Computed values

- BaPdAgSb2 [I-4m2]: r²SCAN+rVV10 energy above hull 64 meV/atom, cohesive energy 3.79 eV/atom, states at Fermi level 0.28 per eV per atom, unenhanced Sommerfeld coefficient 3.25 mJ/(mol K²), density 7.72 g/cm³, formation energy with spin-orbit coupling -0.696 eV/atom
- amorphous Fe77W8B15: r2SCAN (remark: a learned potential made the glass) vibrational entropy at 300 K 3.24 k_B per atom, zero-point energy 44.6 meV/atom